Simulation summary

cobalt monoboride (CoB) (space group Cmcm, no. 63) / PBEsol+DMFT / γ 1.960 mJ/(mol K²) [experimental value: CoB (Pnma): Sommerfeld coefficient = 0.66 mJ/(mol K²)]
PdCaP (space group Pmc2_1, no. 26) / DFT (r2SCAN) / energy above the ground-state hull 0.0 meV/atom / atomization energy per atom 4.32 eV/atom / density of states at the Fermi energy 0.04 per eV per atom / bare Sommerfeld coefficient 0.24 mJ/(mol K²) / theoretical density 4.96 g cm⁻³
AgLaCaSi3 (space group Fmmm, no. 69) / DFT (r2SCAN) / energy above the ground-state hull 37 meV/atom / atomization energy per atom 4.41 eV/atom / density of states at the Fermi energy 0.48 per eV per atom / bare Sommerfeld coefficient 6.72 mJ/(mol K²) / theoretical density 4.63 g cm⁻³
Al3Ir2Mn (space group P4/mmm, no. 123) / DFT (r2SCAN) / energy above the ground-state hull 64 meV/atom / atomization energy per atom 5.49 eV/atom / density of states at the Fermi energy 0.24 per eV per atom / bare Sommerfeld coefficient 3.42 mJ/(mol K²) / theoretical density 10.62 g cm⁻³ / heat of formation with spin-orbit effects included -0.764 eV/atom
Sn2VSe6 (space group C2/m, no. 12), two-dimensional crystal, 2-layer slab / PBEsol+DMFT / γ 27.342 mJ/(mol K²)
ZrRuIrSn (space group I-4m2) / DFT (r2SCAN) / energy above the ground-state hull 93 meV/atom / atomization energy per atom 6.23 eV/atom / density of states at the Fermi energy 0.25 per eV per atom / bare Sommerfeld coefficient 2.36 mJ/(mol K²) / theoretical density 12.32 g cm⁻³ / heat of formation with spin-orbit effects included -0.620 eV/atom
Sr2IrPd3Ge4 (space group P-4m2) / DFT (r2SCAN) / energy above the ground-state hull 35 meV/atom / atomization energy per atom 4.55 eV/atom / density of states at the Fermi energy 0.45 per eV per atom / bare Sommerfeld coefficient 10.6 mJ/(mol K²) / theoretical density 8.35 g cm⁻³ / heat of formation with spin-orbit effects included -0.688 eV/atom
MgNi4Zn8 (space group I4/mmm) / DFT (r2SCAN) / energy above the ground-state hull 16 meV/atom / atomization energy per atom 2.68 eV/atom / density of states at the Fermi energy 0.38 per eV per atom / bare Sommerfeld coefficient 11.6 mJ/(mol K²) / theoretical density 7.47 g cm⁻³
SnCdSbAs (space group I2_12_12_1, no. 24) / r2SCAN+rVV10 / isochoric molar heat capacity at 50 K 43.6 J/(mol K) / isochoric molar heat capacity at 100 K 74.0 J/(mol K) / isochoric molar heat capacity at 200 K 91.6 J/(mol K) / isochoric molar heat capacity at 298 K 96.0 J/(mol K) / isochoric molar heat capacity at 600 K 98.8 J/(mol K) / isochoric molar heat capacity at 1000 K 99.6 J/(mol K)
PrPaO4 (space group I41/amd) / r2SCAN, harmonic / ratio of upper to lower edge energy of the lowest-energy phonon gap with the r2SCAN meta-GGA (taken as 1 if gapless) 1.02 / ZPVE (r²SCAN) 58.2 meV/atom / DFT (r2SCAN) vibrational entropy at T = 298 K 129.6 J/(mol K)
AlWMo2 (space group Fm-3m, no. 225) / PBEsol+DMFT / γ 9.304 mJ/(mol K²)
GeTe2F12 (space group Pnnm, no. 58) / r2SCAN+rVV10 / isochoric molar heat capacity at 50 K 78 J/(mol K) / isochoric molar heat capacity at 100 K 159 J/(mol K) / isochoric molar heat capacity at 200 K 256 J/(mol K) / isochoric molar heat capacity at 298 K 304 J/(mol K) / isochoric molar heat capacity at 600 K 352 J/(mol K) / isochoric molar heat capacity at 1000 K 366 J/(mol K)
Pu3PaLi4S8 (space group R-3m, no. 166) / DFT (r2SCAN) / energy above the ground-state hull 33 meV/atom / atomization energy per atom 4.74 eV/atom / density of states at the Fermi energy 0.64 per eV per atom / bare Sommerfeld coefficient 24.0 mJ/(mol K²) / theoretical density 6.01 g cm⁻³ / heat of formation with spin-orbit effects included -1.846 eV/atom
WPb2O5 (space group C2/m, no. 12) / a learned potential, harmonic, on a structure that the potential relaxed and DFT didn't / ω_upper/ω_lower of the lowest phonon gap (MLIP, 1 if none) 1.5 / zero-point vibrational energy (ZPVE) from a machine-learning interatomic potential 55.1 meV/atom / vibrational entropy at 298 K by a learned potential 244.8 J/(mol K)
AlMnV2 (space group Immm, no. 71) / DFT (r2SCAN) / energy above the ground-state hull 53 meV/atom / atomization energy per atom 4.31 eV/atom / density of states at the Fermi energy 0.85 per eV per atom / bare Sommerfeld coefficient 8.00 mJ/(mol K²) / theoretical density 5.59 g cm⁻³
ScRhSi (space group P-62m) / DFT (r2SCAN) / energy above the ground-state hull 35 meV/atom / atomization energy per atom 5.85 eV/atom / density of states at the Fermi energy 0.30 per eV per atom / bare Sommerfeld coefficient 2.10 mJ/(mol K²) / theoretical density 6.21 g cm⁻³